First-principles data

## Fe-Co compound Fe4Co [No. 87]
PET-OMat-S (machine-learned potential) results
unit-cell volume: 115.4 Å³
number of atoms in the cell: 10
volume per atom: 11.54 Å³

## HfWVC3 (hafnium tungsten vanadium carbide) [No. 156]
DFT (PBE) results
unit-cell volume: 63.79 Å³
number of atoms in the cell: 6

## Sn7STe6 [R-3m]
MACE-MPA-0 (machine-learned potential) results
unit-cell volume (hexagonal axes, 42 atoms): 1324 Å³

## LiCuO2 [I41/amd]
r²SCAN+U results
unit-cell volume: 133.6 Å³
number of formula units Z: 4